First-principles data

r2SCAN shifted to the HSE06 gap run on K2CN4O5 (P21/c) finished: n(0) = 1.69, optical dielectric constant = 2.85, real part of the complex refractive index at 589 nm = 1.73, long-wavelength birefringence = 0.318, birefringence value (Δn) at λ = 589 nm = 0.369, reciprocal dispersive power = 21